Sn4PtIr (#123) by RPBE (remark: on (101)) => PZC (RPBE) -0.59 V, double-layer capacitance (RPBE) 16.1 μF/cm²